Formula & Symmetry & Case & Functional & Remark & Result & observed \\
\hline
tetragonal Heusler Rh$_2$FeSb(001) slab & - & terminated by half a layer of FeSb, with 2 Rh beneath & DFT-r2SCAN & - & shift of the outer Fe atoms toward the vacuum, relative to the slab midplane -0.40 angstrom; shift of the outer Sb atoms toward the vacuum, relative to the slab midplane -0.18 angstrom & - \\
monoclinic potassium gallium telluride KGaTe$_2$ & C2/c & - & r2SCAN+rVV10 shifted to the HSE06 gap & - & calculated offset of the absorption onset above the band gap 0.31 eV; direct absorption edge (α = 10 μm⁻¹) 2.84 eV; α$_{dir}$(589 nm) 0.00 per μm; limiting efficiency of a 0.5-micrometre-thick solar cell based on the direct absorption spectrum 12.1 % & - \\
L12 CrPt3 & Pm-3m & - & DFT-r2SCAN & - & interband imaginary permittivity ε″ at 0.5 eV 90; interband imaginary permittivity ε″ at 0.75 eV 106; interband imaginary permittivity ε″ at 1 eV 80; interband imaginary permittivity ε″ at 1.25 eV 54; interband imaginary permittivity ε″ at 1.5 eV 38; interband imaginary permittivity ε″ at 2 eV 25 & - \\
UCs$_{2}$F$_{8}$ & Imm2 & - & DFT-r2SCAN & - & density of states effective mass for electrons 33 m_0; effective density of states in the conduction band at 300 K 4.8e+21 per cm³; energy separation between the two lowest conduction bands 0.03 eV; hole mass 45 m_0; density of states effective mass of holes 26 m_0; effective density of states at the valence band edge at 300 K 3.4e+21 per cm³ & - \\
YScCuIn & F-43m & - & DFT-r2SCAN & - & λ at the reflectance dip 520 nm; R$_{min}$ at the reflectivity dip 39 % & - \\
BaSbAsO6 & P312 & (11-20) surface, 10.3 Å film & r2SCAN+rVV10 & - & surface IP 7.2 eV & - \\
orthorhombic BaSbF$_5$ & Pbcm & - & DFT-r2SCAN & - & RMS atomic displacement (Ba, a axis, 298 K) 0.100 angstrom; r.m.s. amplitude of vibration of barium parallel to the b axis at 298 K 0.101 angstrom; √⟨u_c²⟩ of Ba at 298 K 0.102 angstrom; RMS atomic displacement (Sb, a axis, 298 K) 0.120 angstrom; r.m.s. amplitude of vibration of antimony parallel to the b axis at 298 K 0.120 angstrom; √⟨u_c²⟩ of Sb at 298 K 0.093 angstrom & - \\
hexagonal CaIrO$_3$ (calcium iridate) & P6$_3$22 & (0001) face, terminated by half a layer of O, with CaIr beneath & DFT-r2SCAN & - & tensile surface stress τ averaged over in-plane directions 0.5 N/m & - \\
Ta2Se9 & C2/c & - & r2SCAN+rVV10 & - & convex hull distance ΔE$_{hull}$ 31 meV atom⁻¹; energy of cohesion 4.25 eV per atom; crystal density 6.28 g/cm³; formation energy per atom including spin-orbit coupling -0.518 eV per atom & - \\
CaCoN & P4/mmm & - & r2SCAN + spin-orbit coupling & - & MAE density -1.35 MJ/m³; magnetic anisotropy energy (MAE) -0.38 meV per magnetic atom & - \\
KNa4GeAs3 & Pnma & - & r2SCAN+rVV10 shifted to the HSE06 gap & - & n (E ∥ a, λ = 589 nm) 3.49; b-axis refractive index at 589 nm 2.49; refractive index n in the crystallographic c direction at λ = 589 nm 3.76 & - \\
monoclinic strontium aluminum vanadium oxide SrAlVO$_5$ & C2/c & - & DFT-r2SCAN & - & Al 3p electron count per atom (filled states) 0.7; centroid of the occupied Al 3p PDOS (E$_{VBM}$ = 0) -3.98 eV; V 3d electron count per atom (filled states) 3.0; centroid of the occupied V 3d PDOS (E$_{VBM}$ = 0) -4.13 eV; O 2p electron count per atom (filled states) 5.0; centroid of the occupied O 2p PDOS (E$_{VBM}$ = 0) -2.82 eV & - \\
monoclinic Ho$_2$S$_3$ (diholmium trisulfide) & P2$_1$/m & - & DFT-r2SCAN & - & shear modulus G 35.5 GPa; modulus of elasticity 91.8 GPa; Poisson's ratio 0.29; crystal density 6.05 g/cm³; hydrostatic bulk modulus 74.0 GPa; universal anisotropic index 0.21 & density 5.92 g/cm³ (monoclinic) \\
monoclinic PdGeO$_4$ & C2/m & native Ge interstitial (Ge$_\text{i}$) & DFT-HSE06 & - & (+4/+3) thermodynamic transition level above the valence band edge 1.72 eV; (+4/+3) thermodynamic transition level below the conduction band edge 1.39 eV & - \\
cubic Ta-Co-Ir compound TaCo$_4$Ir & F-43m & - & DFT-HSE06 & - & calculated band gap 0.0 eV & - \\
Cr2Ni3Rh3 & Pmmm & - & r2SCAN + spin-orbit coupling & - & spin magnetization μ₀M 0.23 T & - \\
tetragonal Ti-Mo-Ru compound TiMoRu$_2$ & P4/mmm & (100)-plane biaxial strain: -1.6% & TPSS & - & ⟨v$_F$⟩ 4.191 10⁵ m/s & - \\
cubic V$_3$Sb(100)/HfO$_2$(001) (Pbca) interface & - & - & r2SCAN+rVV10 with HSE06 band edges & this method failed a lab check: a barrier's change between two metals on one substrate & electron barrier height 1.72 eV; hole barrier height 4.29 eV & - \\
cubic Sc-Zn-In compound Sc$_2$ZnIn & Fm-3m & - & DFT-r2SCAN & - & Sc 3d electron count per atom (filled states) 2.0; Sc 3d-band center vs. E$_F$ (occupied states) -1.60 eV; Zn 3d electron count per atom (filled states) 9.9; Zn 3d-band center vs. E$_F$ (occupied states) -7.34 eV; In 5s electron count per atom (filled states) 1.3; In 5s-band center vs. E$_F$ (occupied states) -6.19 eV & - \\
monoclinic Ag$_2$Ga$_2$Se$_3$Te & C2 & - & PET-OMat-S (machine-learned potential) & - & cell volume per atom 27 Å3/atom & - \\
cubic YPtSb (yttrium platinum antimonide) & F-43m & - & DFT-r2SCAN & - & root-mean-square displacement of Y along one axis at 0 K 0.036 angstrom; root-mean-square displacement of Pt along one axis at 0 K 0.033 angstrom; root-mean-square displacement of Sb along one axis at 0 K 0.034 angstrom & - \\
InAs on (001) GaSb with Al substitution for Ga at the interface & - & 1.33 × 10¹⁴ atoms per square centimeter & DFT-HSE06 & - & energy of segregation to the interface from within GaSb -0.02 eV; change in the band discontinuities ΔE$_v$ and ΔE$_c$ (InAs minus GaSb) -0.01 eV & - \\
monoclinic K$_2$CaIBr$_3$ & Cm & under uniaxial strain of +2% in the [010] direction & DFT-PBEsol & - & lowest zone-centre optic mode frequency (negative when imaginary) 41.13 cm^-1; relative permittivity ε$_r$ (electronic contribution, averaged over directions) 3.148; orientationally averaged refractive index in the long-wavelength limit 1.774 & - \\
IrZnSn & P4/nmm & - & DFT-r2SCAN & - & optical dielectric constant (real part, 633 nm) 11; imaginary part of the dielectric function at 633 nm 15 & - \\
Fe3OF5 & C2/m & at 300 K & r2SCAN+U & - & phononic part of the thermal conductivity for heat flow along the crystallographic a axis 6.8 W m-1 K-1; κ$_{ph}$ ∥ b 6.0 W m-1 K-1; lattice thermal conductivity along the c axis 6.4 W m-1 K-1 & - \\
Cu(111) on ZnF2(100) (rutile structure) & - & - & r2SCAN+rVV10 with HSE06 band edges & - & electron barrier height 1.58 eV & - \\
monoclinic Co-Ir-Pt compound CoIrPt$_4$ & C2/m & - & SOGGA11 & - & near-Fermi-level density of states (DOS, window half-width ≈ 0.4 eV) 1.340 states/eV per atom; spin polarization around the Fermi energy -22.02 %; maximum local spin moment 2.030 μ_B; excess enthalpy over a mechanical mixture of Immm IrPt$_2$ and Immm CoPt$_2$ -14.40 meV atom⁻¹ & - \\
Hf3FeIr2 & P4/mmm & +2.4% biaxial strain in the (001) plane & DFT (LDA) & doubtful & net spin moment 0.1 μ_B/atom & - \\
triclinic C$_{18}$H$_{12}$F$_4$I$_2$N$_2$ & P-1 & - & r2SCAN+rVV10 & - & band gap pressure coefficient -103 meV/GPa; calculated dE_g/d ln V 1.13 eV; calculated volume deformation potential of the minimum direct band gap 0.98 eV; hydrostatic bulk modulus 11.0 GPa & - \\
Y2SbAs & P4/mmm & - & DFT (LDA) & - & aggregate shear-wave velocity V$_S$ 2.799 km s⁻¹; Θ$_D$ (elastic) 313.5 K & - \\
cubic CdSe(110) on a rhombohedral Ga$_7$Te$_{10}$(01-12) substrate & - & - & r2SCAN+rVV10 with HSE06 band edges & - & VBO (film relative to the substrate) -0.83 eV; CBO (film relative to the substrate) -0.93 eV & - \\
InGa3PSb3 & P3m1 & +2% uniaxial strain along [0001], other dimensions held & GAM & - & strain energy 3.202 meV atom⁻¹; uniaxial stress (tension positive) 1.814 GPa & - \\